{"compound": "MnPd3Au12", "space_group": "P4/mmm, tetragonal", "method": "r²SCAN", "ΔE_hull [meV atom⁻¹]": 21, "cohesive energy per atom [eV/atom]": 3.66, "DOS(EF) [per eV per atom]": 0.35, "bare Sommerfeld coefficient [mJ/(mol K²)]": 13.3, "mass per unit volume [g/cm^3]": 16.84, "formation energy per atom including spin-orbit coupling [eV/atom]": -0.128}
{"compound": "Li2Pd3B", "space_group": "P4_332, cubic", "method": "r²SCAN", "ΔE_hull [meV atom⁻¹]": 0.0, "cohesive energy per atom [eV/atom]": 4.06, "DOS(EF) [per eV per atom]": 0.36, "bare Sommerfeld coefficient [mJ/(mol K²)]": 5.04, "mass per unit volume [g/cm^3]": 7.36, "observed": "Sommerfeld coefficient 9.48 mJ/(mol K²) (normal state in magnetic field, specific heat)"}
{"compound": "Y4RuIr", "space_group": "P2_1/c, monoclinic", "method": "r²SCAN", "ΔE_hull [meV atom⁻¹]": 60, "cohesive energy per atom [eV/atom]": 5.47, "DOS(EF) [per eV per atom]": 0.47, "bare Sommerfeld coefficient [mJ/(mol K²)]": 6.72, "mass per unit volume [g/cm^3]": 6.82, "formation energy per atom including spin-orbit coupling [eV/atom]": -0.476}
{"compound": "Sc2TiAlC", "space_group": "P4/mmm, tetragonal", "method": "r²SCAN", "ΔE_hull [meV atom⁻¹]": 37, "cohesive energy per atom [eV/atom]": 5.44, "DOS(EF) [per eV per atom]": 0.45, "bare Sommerfeld coefficient [mJ/(mol K²)]": 5.35, "mass per unit volume [g/cm^3]": 3.48}
{"compound": "Sc2HfZr5", "space_group": "I4mm", "method": "r²SCAN", "ΔE_hull [meV atom⁻¹]": 101, "cohesive energy per atom [eV/atom]": 5.28, "DOS(EF) [per eV per atom]": 1.06, "bare Sommerfeld coefficient [mJ/(mol K²)]": 20.00, "mass per unit volume [g/cm^3]": 6.40, "formation energy per atom including spin-orbit coupling [eV/atom]": 0.080}
{"compound": "EuY2Te4", "space_group": "P2/m, monoclinic", "method": "r²SCAN+rVV10", "ΔE_hull [meV atom⁻¹]": 10, "cohesive energy per atom [eV/atom]": 4.77, "DOS(EF) [per eV per atom]": 0.16, "bare Sommerfeld coefficient [mJ/(mol K²)]": 2.59, "mass per unit volume [g/cm^3]": 5.66, "formation energy per atom including spin-orbit coupling [eV/atom]": -1.748}
{"compound": "CaNiO3", "space_group": "R-3c, rhombohedral", "method": "r²SCAN+U", "ΔE_hull [meV atom⁻¹]": 118, "DOS(EF) [per eV per atom]": 0.30, "bare Sommerfeld coefficient [mJ/(mol K²)]": 3.60, "mass per unit volume [g/cm^3]": 4.73}
{"compound": "MgZr6Zn23", "space_group": "Fm-3m, cubic", "method": "r²SCAN", "ΔE_hull [meV atom⁻¹]": 0.0, "cohesive energy per atom [eV/atom]": 2.61, "DOS(EF) [per eV per atom]": 0.25, "bare Sommerfeld coefficient [mJ/(mol K²)]": 18.0, "mass per unit volume [g/cm^3]": 7.28}
{"compound": "SrPd2Bi2", "space_group": "C2/m", "method": "r²SCAN+rVV10", "ΔE_hull [meV atom⁻¹]": 26, "cohesive energy per atom [eV/atom]": 3.80, "DOS(EF) [per eV per atom]": 0.40, "bare Sommerfeld coefficient [mJ/(mol K²)]": 4.70, "mass per unit volume [g/cm^3]": 9.31, "formation energy per atom including spin-orbit coupling [eV/atom]": -0.571}
{"compound": "Hf4GeC2As", "space_group": "P-6m2, hexagonal", "method": "r²SCAN", "ΔE_hull [meV atom⁻¹]": 38, "cohesive energy per atom [eV/atom]": 6.92, "DOS(EF) [per eV per atom]": 0.30, "bare Sommerfeld coefficient [mJ/(mol K²)]": 5.60, "mass per unit volume [g/cm^3]": 11.61, "formation energy per atom including spin-orbit coupling [eV/atom]": -0.988}
{"compound": "Ba2Sn6Bi", "space_group": "P-3m1, trigonal", "method": "r²SCAN", "ΔE_hull [meV atom⁻¹]": 84, "cohesive energy per atom [eV/atom]": 3.28, "DOS(EF) [per eV per atom]": 0.48, "bare Sommerfeld coefficient [mJ/(mol K²)]": 10.26, "mass per unit volume [g/cm^3]": 6.82, "formation energy per atom including spin-orbit coupling [eV/atom]": -0.395}
{"compound": "Sr3Ir4Ge4", "space_group": "Immm", "method": "r²SCAN", "ΔE_hull [meV atom⁻¹]": 51, "cohesive energy per atom [eV/atom]": 5.15, "DOS(EF) [per eV per atom]": 0.41, "bare Sommerfeld coefficient [mJ/(mol K²)]": 10.7, "mass per unit volume [g/cm^3]": 9.52, "formation energy per atom including spin-orbit coupling [eV/atom]": -0.637}
{"compound": "Sc2RhGa8", "space_group": "P4/mmm, tetragonal", "method": "r²SCAN", "ΔE_hull [meV atom⁻¹]": 0.0, "cohesive energy per atom [eV/atom]": 3.85, "DOS(EF) [per eV per atom]": 0.32, "bare Sommerfeld coefficient [mJ/(mol K²)]": 8.1, "mass per unit volume [g/cm^3]": 6.74}
{"compound": "MnNi6Al", "space_group": "P4/mmm, tetragonal", "method": "r²SCAN", "ΔE_hull [meV atom⁻¹]": 8, "cohesive energy per atom [eV/atom]": 4.65, "DOS(EF) [per eV per atom]": 0.49, "bare Sommerfeld coefficient [mJ/(mol K²)]": 9.20, "mass per unit volume [g/cm^3]": 8.14}
{"compound": "YMgPdGa", "space_group": "F-43m", "method": "r²SCAN", "ΔE_hull [meV atom⁻¹]": 97, "cohesive energy per atom [eV/atom]": 3.85, "DOS(EF) [per eV per atom]": 0.50, "bare Sommerfeld coefficient [mJ/(mol K²)]": 4.72, "mass per unit volume [g/cm^3]": 6.16}
{"compound": "Sr2Pt4Ga3Sb", "space_group": "P-4m2, tetragonal", "method": "r²SCAN", "ΔE_hull [meV atom⁻¹]": 34, "cohesive energy per atom [eV/atom]": 4.65, "DOS(EF) [per eV per atom]": 0.36, "bare Sommerfeld coefficient [mJ/(mol K²)]": 8.5, "mass per unit volume [g/cm^3]": 10.36, "formation energy per atom including spin-orbit coupling [eV/atom]": -0.880}
{"compound": "ordered Sc3PTe1.5S0.5", "space_group": "C2/m, monoclinic", "method": "r²SCAN", "ΔE_hull [meV atom⁻¹]": 37, "cohesive energy per atom [eV/atom]": 5.02, "DOS(EF) [per eV per atom]": 0.48, "bare Sommerfeld coefficient [mJ/(mol K²)]": 6.72, "mass per unit volume [g/cm^3]": 4.76, "formation energy per atom including spin-orbit coupling [eV/atom]": -1.622}
{"compound": "Cs3Np3SnSe8", "space_group": "R-3m, rhombohedral", "method": "r²SCAN+rVV10", "ΔE_hull [meV atom⁻¹]": 32, "cohesive energy per atom [eV/atom]": 4.33, "DOS(EF) [per eV per atom]": 0.31, "bare Sommerfeld coefficient [mJ/(mol K²)]": 11.1, "mass per unit volume [g/cm^3]": 5.90, "formation energy per atom including spin-orbit coupling [eV/atom]": -1.490}
{"compound": "BaNiSi2", "space_group": "Pmmn, orthorhombic", "method": "r²SCAN", "ΔE_hull [meV atom⁻¹]": 0.0, "cohesive energy per atom [eV/atom]": 4.58, "DOS(EF) [per eV per atom]": 0.40, "bare Sommerfeld coefficient [mJ/(mol K²)]": 3.76, "mass per unit volume [g/cm^3]": 5.06}
{"compound": "ordered Ta1.5Nb1.5Rh", "space_group": "Pmm2, orthorhombic", "method": "r²SCAN", "ΔE_hull [meV atom⁻¹]": 0.0, "cohesive energy per atom [eV/atom]": 7.10, "DOS(EF) [per eV per atom]": 0.46, "bare Sommerfeld coefficient [mJ/(mol K²)]": 4.32, "mass per unit volume [g/cm^3]": 12.54, "formation energy per atom including spin-orbit coupling [eV/atom]": -0.344}
{"compound": "Sc4MgAg5", "space_group": "P4/mmm", "method": "r²SCAN", "ΔE_hull [meV atom⁻¹]": 11, "cohesive energy per atom [eV/atom]": 3.47, "DOS(EF) [per eV per atom]": 0.65, "bare Sommerfeld coefficient [mJ/(mol K²)]": 15.3, "mass per unit volume [g/cm^3]": 6.30}
{"compound": "TaTe2 (tantalum(IV) telluride)", "space_group": "P-6m2, hexagonal", "method": "r²SCAN+rVV10", "ΔE_hull [meV atom⁻¹]": 24, "DOS(EF) [per eV per atom]": 0.47, "bare Sommerfeld coefficient [mJ/(mol K²)]": 3.33, "mass per unit volume [g/cm^3]": 8.75, "formation energy per atom including spin-orbit coupling [eV/atom]": -0.399, "observed": "TaTe2 (C2/m): density 9.4 g/cm³"}
{"compound": "Ag3MnF8", "space_group": "C222, orthorhombic", "method": "r²SCAN+U", "ΔE_hull [meV atom⁻¹]": 75, "DOS(EF) [per eV per atom]": 0.48, "bare Sommerfeld coefficient [mJ/(mol K²)]": 13.7, "mass per unit volume [g/cm^3]": 4.40}
{"compound": "Mg5Pd2", "space_group": "Ibam, orthorhombic", "method": "r²SCAN", "ΔE_hull [meV atom⁻¹]": 30, "cohesive energy per atom [eV/atom]": 2.83, "DOS(EF) [per eV per atom]": 0.34, "bare Sommerfeld coefficient [mJ/(mol K²)]": 5.53, "mass per unit volume [g/cm^3]": 4.27}